Computed values

compound  space group  system  functional  remark  net moment [μB per atom]
monoclinic Zr₂CoSb  #11  -  r²SCAN  -  0.0
tetragonal Cs₅Cd₃F₁₁  #123  -  r2SCAN+rVV10  -  0.0
orthorhombic Y₂Co₅Ga₄  #69  -  r²SCAN  -  0.4
inverse Heusler Cr₂CoGa  -  -  r²SCAN  -  0.0
monoclinic CaTaNF₄  #15  -  r2SCANh  -  0.0
tetragonal U₂NiSb₄  #115  -  r2SCAN+rVV10  -  0.0
trigonal Hf₂FePd₉  #164  -  HISS  not the ground state  0.4
rhombohedral TiBe₃  #166  -  r²SCAN  -  0.2
tetragonal VRh₆Zn  #123  -  r²SCAN  -  0.0
monoclinic Y₅Zn₂  #15  -  r²SCAN  -  0.1
tetragonal Ba₂Bi  #139  -  r2SCAN+rVV10  -  0.0
trigonal Ba₂LaFe₃O₉  #164  -  r2SCAN+U  -  0.0
monoclinic CaLaMnMoO₆  #7  -  r2SCAN+U  -  0.0
Ti5MnIr6  P2/m  -  r²SCAN  -  0.0
tetragonal UFe₅Si₃  #123  -  WC  doubtful  0.3
SmNiRuGe2  I-4m2  at 4.5 GPa  r²SCAN  doubtful: the cells may be in different spin or electronic states, so their differences needn't come from the stated change  1.2
Ca8MnGe7O24  P-1  -  r2SCANh  the magnetic order is undecided  0.1
orthorhombic BaCuScS₃  #63  -  r2SCAN+rVV10  -  0.0
rhombohedral Pd₂B  #166  -  rev-vdW-DF2  -  0.0
defect chalcopyrite MnGa₂S₄  -  -  r²SCAN  -  0.0
tetragonal Co₄PtAl₅  #123  -  r²SCAN  -  0.0
hexagonal UAgAl  #194  -  SCAN+rVV10  -  1.1
ZrSiO4  I41/amd  -  r²SCAN  -  0.0
Eu2TeI2  R-3m  -  r2SCAN+rVV10  -  2.8
MnCu4In  F-43m  +3% uniaxial strain along [110]  PBEsol+SOC  -  0.7
monoclinic Sr₂YTcO₆  #14  -  r²SCAN  -  0.2
monoclinic PbCrF₄  #12  -  r²SCAN  -  0.7
Ni8N  Pmma  -  r²SCAN  the magnetic order is undecided  0.0
tetragonal GdBiZr₆O₁₆  #119  -  r²SCAN  the magnetic order is undecided  0.3
trigonal MoVS₂Se₂  #156  external pressure of 3 GPa  optB86b-vdW  -  0.1
trigonal Rb₂PuF₆  #164  -  r2SCAN+U  -  0.4
HgZnO2  R-3m  -  r²SCAN  -  0.0